Task: estimate the r2SCAN with HSE06 band edges result for Si incorporated on the Ga sublattice in ordered CuIn0.5Ga0.5S2 in I-4 (in the growth that favours it most).
Answer: formation energy with Fermi level in mid gap 0.33 eV

Task: estimate the DFT (r2SCAN) result for bismuth indate in Pna2_1 (remark: without LO-TO splitting).
Answer: highest zone-center phonon 595 cm-1

Q: What does r2SCAN+rVV10 give for KHgSbSe3 in P21/m?
A: The mean Bader basin volume (K) is 21.5 Å³, the mean Bader basin volume (Hg) is 24.3 Å³, the mean Bader basin volume (Sb) is 23.1 Å³ and the mean Bader basin volume (Se) is 35.3 Å³.

Task: estimate the DFT (PBEsol) result for D019 WIr3 in P6_3/mmc.
Answer: resistivity from phonons at 300 K (in the basal plane) 17.58 μΩ cm, resistivity from phonons at 300 K (along c) 14.18 μΩ cm, electron-phonon coupling constant λ 0.364 and electrons' mean free path at 300 K 7.280 nm

Task: estimate the DFT (r2SCAN) result for ScZr2Au3 in Cmmm.
Answer: shear modulus 31.5 GPa, Young's modulus 87.4 GPa, Poisson ratio 0.39, density 11.4 g/cm³, hydrostatic bulk modulus 130 GPa and universal anisotropy index 0.22

Task: estimate the DFT (r2SCAN) result for WSi2(110)/Si(001) interface with interstitial O (0.56×10¹⁴ per cm²) (remark: another sort of site lies lower; an idealized interface; this method failed its lab check).
Answer: segregation energy (from the interior of Si) -0.77 eV, segregation energy (from the interior of WSi2) -4.61 eV and shift of the electron barrier (doped less clean) 0.01 eV

Q: What does DFT (r2SCAN) give for Al17O21N3 in P1?
A: The elastic constant (C24) is -14.4 GPa, the elastic constant (C25) is 2.5 GPa, the elastic constant (C26) is 3.1 GPa, the elastic constant (C34) is -11.2 GPa, the elastic constant (C35) is -1.4 GPa and the elastic constant (C36) is -0.2 GPa.

Q: What does r2SCAN+U give for Ba3Mn2ZrO9 in P63/mmc?
A: The hole mass (in the ab plane) is 1.9 m_e and the hole mass (along c) is 3.0 m_e.

Q: What does DFT (r2SCAN) give for TaMoRhPt in Pmmm?
A: The lowest optical phonon at the zone centre (negative if imaginary) is 118.0 cm⁻¹.

Q: What does DFT (r2SCAN) give for Ni9AlSb2 in P4/mmm?
A: The colour CIELAB (L*) is 84, the colour CIELAB (a*) is 0.00, the colour CIELAB (b*) is 10 and the colour CIELAB (C*) is 10.

Q: What does DFT (r2SCAN) give for Ti3NbAl2C2 in P3m1?
A: The reflectance (450 nm) is 48 %, the reflectance (550 nm) is 42 %, the reflectance (633 nm) is 45 % and the reflectance (650 nm) is 45 %.

Task: estimate the DFT (r2SCAN) result for CaPdIrO6 in P-31c.
Answer: Neel temperature 50 K, mean field temperature 60 K, Curie Weiss temperature -9.9 K, magnon bandwidth 13 meV and fastest magnon speed 4.6 km/s

Q: What does r2SCAN+rVV10 give for As2OS2 in P1 (at 300 K)?
A: The cubic forces at classical thermal displacements percent of harmonic is 16, the four phonon percent of heat carrying phonons scattering is 16 and the tunnelling percent of conductivity is 8.

Task: estimate the r2SCAN+rVV10 result for KNaPuCl6 in P-31c.
Answer: magnetisation 0.17 T

Task: estimate the DFT (r2SCAN) result for Pd12Au3Sn in P4/mmm.
Answer: absorption of a small sphere in water (400 to 700 nm) 19 μm²/μm³ and absorption of a small sphere in water (700 to 1350 nm) 4.0 μm²/μm³

Task: estimate the DFT (r2SCAN) result for Ga in place of Ge at the interface of NiGe(001) on Ge(001) (1.03×10¹⁴ per cm²) (remark: the contact is strongly strained; an idealized interface; this method failed its lab check).
Answer: segregation energy (from the interior of Ge) -0.55 eV, segregation energy (from the interior of NiGe) -0.21 eV and partition energy (inside NiGe less inside Ge) -0.33 eV